Simulation summary

## Al5GaBe2Si2N10 (space group P2_1), (102)-oriented surface
r2SCAN results
γ_surf: 2.1 J/m²

## NiCuAg8 (space group Cmmm)
PET-OMAD-S (machine-learned potential) results
min. optical phonon freq. at Γ (imag. as negative): 74.93 cm-1

## LaRhNi (space group Imma)
PET-OMat-S (machine-learned potential) results
E_f: -0.5 eV atom⁻¹

## P212121 BeO2H2(001) on Pm-3m Na3OCl(100)
r2SCAN+rVV10 results
work of separation: 1.88 J/m²
shortest distance across the interface: 0.98 Å
interfacial dipole shift: 0.48 eV

## TiS2O6 (space group P2_1/c), evaluated at temperature T = 300 K
r2SCAN+U results
frequency at which the normalised accumulated lattice thermal conductivity for 100 nm crystallites reaches 90%: 391 cm-1

## InPO4 (space group Pnma), evaluated at temperature T = 300 K
r2SCAN results
lattice thermal conductivity: 4.2 W m-1 K-1
lattice thermal conductivity κ_pure of isotopically pure material: 4.2 W m-1 K-1
κL at 100 nm grain size: 2.9 W m-1 K-1
phononic thermal diffusivity: 1.9 mm²/s
CV per unit volume: 2.21 MJ/(m³ K)
heat-capacity-weighted phonon–phonon linewidth in per cent of frequency: 2.6

## Hg(AsF6)Cl (space group C2)
r2SCAN results
E_above_hull: 0.0 meV atom⁻¹
cohesive energy: 3.04 eV atom⁻¹
crystal density: 4.86 g/cm^3
E_form (SOC): -1.932 eV atom⁻¹

## C20H40Cl2CoN8O6 (space group P-1)
r2SCAN+rVV10 results
number of electrons in occupied 2p states per C atom: 2.8
centroid of the occupied C 2p PDOS (E_VBM = 0): -6.21 eV
number of electrons in occupied 2p states per O atom: 5.0
centroid of the occupied O 2p PDOS (E_VBM = 0): -5.55 eV
number of electrons in occupied 3p states per Cl atom: 5.7
centroid of the occupied Cl 3p PDOS (E_VBM = 0): -2.64 eV

## CdPbF6 (space group P-31c)
r2SCAN results
E_above_hull: 0.0 meV atom⁻¹
cohesive energy: 3.39 eV atom⁻¹
crystal density: 5.81 g/cm^3
E_form (SOC): -2.204 eV atom⁻¹

## PuSBr (space group Pmmn)
r2SCAN+rVV10 results
hole effective mass along the b axis: 7.8 m0

## YPSe4 (space group P-1)
r2SCAN with spin–orbit coupling results
intrinsic conductivity normalised by the scattering time τ along the axis of highest σ at 900 K: 0.0024 ×10¹⁸ per Ω m s
undoped electrical conductivity normalised by relaxation time τ (second principal axis, 900 K): 0.0011 ×10¹⁸ per Ω m s
smallest principal value of intrinsic σ/τ at 900 K: 0.00042 ×10¹⁸ per Ω m s

## Ba2CaOsO6 (space group Fm-3m)
r2SCAN results
elastic stiffness constant C11: 220 GPa
elastic stiffness constant C12: 77.1 GPa
elastic stiffness constant C44: 55.5 GPa